double perovskite InO6OsSr2; HSE06; calculated E_gap 2.5 eV